Calculated properties

[DFT (PBEsol)] Ti2Y2O5S2 (I4/mmm, No. 139): cell volume = 320.0 Å³, number of atoms in the cell = 22
[DFT (PBEsol)] NiAs-type ZrTe: cell volume (Z = 2) = 92.71 Å³
[DFT-LDA] BaMn2SbBi (P3m1, No. 156): cell volume = 135.7 Å³, number of atoms in the cell = 5
[AM05] tetragonal KHF2: cell volume = 224.5 Å³, number of formula units Z = 4, volume per atom = 14.03 Å³
[r2SCAN+rVV10] ZrNBr (R-3m, No. 166): cell volume (hexagonal axes, Z = 6) = 337.0 Å³
[r2SCAN meta-GGA] MnLi17N6 (Pmm2, No. 25): cell volume = 267.6 Å³, number of atoms in the cell = 24
[r2SCANh] Tl4PbTe3 (I4/mcm): cell volume = 1068 Å³, number of formula units Z = 4, volume per atom = 33.38 Å³
[r2SCAN meta-GGA] Al4Ag5 (I4/mmm, No. 139): cell volume (18 atoms) = 294.9 Å³
[DFT (PBEsol)] ScY2Ba4SbSe10 (Cm, No. 8): cell volume = 1042 Å³, number of atoms in the cell = 36
[r2SCAN meta-GGA] InMgSc (P3m1, No. 156): cell volume (Z = 2) = 132.8 Å³
[MACE-MPA-0 (machine-learned potential)] GaAl3Sc4In2Y2N12 (C2, No. 5): cell volume = 552.8 Å³, number of formula units Z = 2
[PET-OMAD-S (machine-learned potential)] half-Heusler AlLiGe: cell volume = 211.3 Å³, number of atoms in the cell = 12, volume per atom = 17.61 Å³
[r2SCAN+rVV10] Sn2ZnMgAs4 (I-4, No. 82): cell volume = 418.4 Å³, number of formula units Z = 2
[vdW-DF2] Ga6InP7 (Imm2, No. 44): cell volume = 647.4 Å³, number of formula units Z = 2
[SevenNet-l3i5 (machine-learned potential)] Pb3GeSSeTe2 (Pmm2, No. 25): cell volume = 242.2 Å³, number of formula units Z = 1, volume per atom = 30.28 Å³
[DFT (PBEsol)] PbFeF6 (Fm-3m, No. 225): cell volume = 595.7 Å³, number of atoms in the cell = 32
[r2SCAN meta-GGA] Y2NiIn8 (P4/mmm): cell volume (11 atoms) = 253.4 Å³
[rVV10] ZnPbO2 (P2_1/m, No. 11): cell volume (Z = 2) = 137.7 Å³
[r2SCAN meta-GGA] CdHfO3 (R3c): cell volume (hexagonal axes) = 383.1 Å³, number of atoms in the cell = 30
[SevenNet-l3i5 (machine-learned potential)] CuZr5Sb3 (P6_3/mcm, No. 193): cell volume (Z = 2) = 378.2 Å³, volume per atom = 21.01 Å³
[MACE-MPA-0 (machine-learned potential)] FeMn4 (I4/m, No. 87) (remark: doubtful: it relaxed to a cell whose proportions differ from the given one's by over 8%): cell volume = 110.2 Å³, number of formula units Z = 2, volume per atom = 11.02 Å³
[HSE06 hybrid DFT] NaCuHgSnSe4 (I-4): cell volume = 441.4 Å³, number of formula units Z = 2
[DFT-LDA] NpPd2Si2 (I4/mmm): cell volume = 160.7 Å³, number of atoms in the cell = 10
[r2SCAN meta-GGA] Zr3As (I-4, No. 82): cell volume (Z = 8) = 667.5 Å³